[a switching path (energies and Berry phases in r2SCAN+rVV10)] CaBrCl (space group Pmn2_1): intrinsic coercive field = 24.8 MV/cm
[a symmetry test for polarity (on r2SCAN+rVV10's structure)] NbS2BrCl (space group P-1): intrinsic coercive field = 0.0 MV/cm
[a switching path (energies and Berry phases in r2SCAN)] LiTaSiO5 (space group Cc): intrinsic coercive field = 14.3 MV/cm